Calculated properties

InCuTeO₆ (P4₂nm, tetragonal) by r2SCAN shifted to the HSE06 gap => ordinary index n_o at 589 nm (E ⊥ c) 3.08, RI at 589 nm (along c) 2.93